DFT results

[MACE-MPA-0 (machine-learned potential)] AgCu2Ir3 (P3m1, trigonal), (10-10) in-plane biaxial strain of +1%: volume per atom = 14.4 A^3/atom
[DFT (PBEsol)] stannite CZTSe, Al_Cu defect, 1 in every 8 substituted: substitution energy = -0.26 eV
[r²SCAN+rVV10 shifted to the HSE06 gap] As2CsCu2K3 (Pm, monoclinic): 589 nm refractive index along an indicatrix axis inclined at 30° to a = 2.54, n (λ = 589 nm, E at 47° to c) = 2.99, index of refraction along b at a wavelength of 589 nm = 3.54
[r²SCAN+U] Cr2Mn3NbO24P6 (P1, triclinic): average Bader volume of Mn = 9.3 Å3, average Bader volume of Cr = 8.8 Å3, average Bader volume of Nb = 9.1 Å3, average Bader volume of P = 2.9 Å3, average Bader volume of O = 15.0 Å3
[r²SCAN+rVV10] AsCdInS (R3m, rhombohedral): bulk elastic modulus = 61 GPa
[r2SCAN meta-GGA] Al4Ba2GaZn3 (P-4m2, tetragonal): Ba-5d N(E_F) per eV per Ba atom = 0.50, Zn-3d N(E_F) per eV per Zn atom = 0.012, Ga-4s N(E_F) per eV per Ga atom = 0.021, Ga-4p N(E_F) per eV per Ga atom = 0.21, Al-3p N(E_F) per eV per Al atom = 0.40
[r2SCAN meta-GGA] ordered Sn0.7Ge0.3 (P-3, trigonal): E_form = 0.06 eV atom⁻¹
[DFT (PBEsol)] HfMgZn (P4/nmm, tetragonal): lowest zone-centre optic mode frequency (negative when imaginary) = 88.22 cm⁻¹
[r2SCAN meta-GGA] Ge3W7 (P4/mmm, tetragonal), spin-restricted: E_form = 0.08 eV atom⁻¹
[HSE06 hybrid DFT] Sr2GeO4 (P21/c), F on O's site, site 4e at 0.14 0.17 0.14: transition level ε(+/-) measured from the VBM = 3.92 eV, transition level ε(+/-) measured down from the CBM = 1.60 eV
[r²SCAN+rVV10, from the optical spectrum] Ag3BiTe4 (C2/m, monoclinic): free-carrier plasma energy = 3.52 eV
[M06-SX] carbon disulphide (P4_2/mnm, tetragonal): calculated energy band gap = 4.19 eV
[r²SCAN+rVV10] a-Sn0.6In0.4O1.8 (remark: a learned potential made the glass): density ρ = 6.664 g/cm³, modulus of elasticity in tension = 118.088 GPa, mean coordination of the cations = 5.805, mean bond length ⟨d⟩ = 2.104 Å, ΔE_f = -1.763 eV atom⁻¹
[r²SCAN+rVV10 with HSE06 band edges] silicon diselenide (P2_1/c, monoclinic), N_Se defect, Wyck. 4e, frac. coords 0.42 0.17 0.4, defect's lowest-energy growth limit (remark: further charges may be stable): ΔH_f (E_F = E_VBM + E_g/2) = 1.49 eV
[r²SCAN+rVV10] Cs8MoAs14S4 (C2): density ρ = 3.75 g/cm³, E_compound − E_competing phases = 37 meV/atom, cohesive energy per atom = 3.14 eV atom⁻¹
[HSE06 hybrid DFT] In6NP4As (P3m1), Ge substituting for In (site 2 of 6), 1 in 18: calculated highest occupied to lowest unoccupied eigenvalue gap = 0.000 eV